First-principles data

1. HfNbAu6 [C2/m, no. 12]: r2SCAN g(E_F) 0.52 per eV per atom
2. MnNi4Al3 [R-3m, no. 166]: r2SCAN formation energy from the elements -0.58 eV atom⁻¹
3. film of cubic ZnTe(110) on orthorhombic GdAlO3(001): r²SCAN+rVV10 work of separation 0.72 J m-2, shortest nearest-neighbour distance across the interface 1.96 Å, interface dipole (ID) 0.45 eV
4. Ag7Al [Fm-3m, no. 225]: r2SCAN total EPC strength λ 0.235, average distance an electron travels between collisions at room temperature 23.89 nm
5. Y3BiO3 [C2/m, no. 12], F-on-O substitution, 4i site at (0.31, 0, 0.59): r²SCAN with HSE06 band edges (remark: further charges may be stable) transition level (+1/−1) above E_v 0.22 eV, transition level (+1/−1) below E_c 0.49 eV
6. amorphous Si2N2O, W on Si's site, mean over sites, Fermi level at the valence band's top, against bcc W and Si: r2SCAN (remark: the same calculation in HSE06 failed its lab check in oxides; a learned potential made the glass) E_f (q = +2) 2.94 eV, E_f (q = +1) 2.91 eV, E_f (q = 0) 4.19 eV, E_f (q = -1) 6.62 eV
7. Pt2SbTe3 [R-3, no. 148]: r2SCAN formation energy from the elements -0.32 eV atom⁻¹
8. V5P2N [Pbam, no. 55]: r2SCAN optical reflectivity R at 450 nm 57 %, optical reflectivity R at 550 nm 59 %, optical reflectivity R at 633 nm 60 %, optical reflectivity R at 650 nm 60 %
9. BiNbO4 [P-1], interstitial Bi: r²SCAN with HSE06 band edges (remark: further charges may be stable) transition level (+3/+1) above E_v 2.86 eV, transition level (+3/+1) below E_c 0.98 eV
10. amorphous Al65Ti19Hf16 oxide: r²SCAN+rVV10 (remark: a learned potential made the glass) high-frequency dielectric constant 3.65, static dielectric constant κ 13.4
11. amorphous Sb17As11Se61S11: r²SCAN+rVV10 (remark: a learned potential made the glass; its conductivities tend to be high) Cahill-Pohl minimum thermal conductivity at room temperature 0.27 W/mK, high-temperature minimum thermal conductivity (Cahill model) 0.27 W/mK, longitudinal elastic wave speed 2.23 km s⁻¹, shear wave velocity 1.22 km s⁻¹
12. Pt5Zn4In [P4/mmm]: r2SCAN V_zz at the In nucleus -6.94 ×10²¹ V/m², η of the EFG at In 0.00, absolute value of the nuclear quadrupole coupling constant of indium 130 MHz, highest In NQR frequency 21.6 MHz
13. TlBiMnBr6 [P-31c]: HSE06 calculated min. direct gap 3.67 eV, calculated band gap including spin-orbit coupling 2.67 eV
14. CoIrCl6 [P1, no. 1]: r²SCAN+U+rVV10 exfoliation energy 15.0 meV Å⁻², energy cost per atom of exfoliating a layer 59 meV atom⁻¹, work function difference ΔΦ between the two faces of the monolayer 0.01 eV
15. amorphous Y2O3, H interstitial, site-averaged, electron reservoir at the VBM and atomic reservoir of H2 molecules: HSE06 (remark: this method failed its lab check; a learned potential made the glass) E_f (q = +1) -3.22 eV, E_f (q = 0) 1.50 eV, E_f (q = -1) 3.73 eV
16. Mg2VIn3S8 [R-3m, no. 166], neutral Cu interstitial, relative to the pure elements, supercell of 28 atoms: r2SCAN (remark: doubtful: the reference from which the result counts may be unsound) ΔE_f -0.01 eV